Crystal, Symmetry, Case, Theory, Remark, Result
(112̄0) rhombohedral InAl₃P₂Sb₂ surface, "R3m, no. 160", slab thickness = 10.5 Å, PBEsol+D3, doubtful: it includes the strain energy of another functional's geometry, specific surface energy 0.78 J m⁻²
hexagonal CaPtGa, "P6̄m2, no. 187", "neutral gallium antisite on the calcium site, 36-atom supercell", r²SCAN, -, "avg. 1NN radial relaxation around the defect (+ outward, − inward) -0.269 Å; maximum host-atom displacement Δr_max 0.565 Å"